Simulation summary

Crystal	Symmetry	System	Functional	Remark	Energy relative to the I-42d order [meV/atom]
CuInS₂	P1, #1	-	hybrid DFT (HSE06)	doubtful: it includes the strain energy of another functional's geometry	40.15
CuAsN₂	Fdd2, #43	I-4-ordered	SCAN	doubtful: it includes the strain energy of another functional's geometry	-0.003
Hf2RuPdP2	Cm	-	hybrid DFT (HSE06)	-	9.982